Crystal, Space group, Functional, Result
bismuth arsenate, No. 88, DFT-PBEsol, conventional cell volume (24 atoms) 303.7 Å³
Cr4 Ti1 V1, No. 216, revTPSS, conventional cell volume 300.4 Å³; number of formula units Z 4